Calculated properties

Within optB86b-vdW, potassium thiogallate (C2/c) (nonmagnetic calculation) is found to have an E_form of -1.07 eV atom⁻¹.